1. SmGa2 (#191): r2SCAN+rVV10 bulk modulus 83 GPa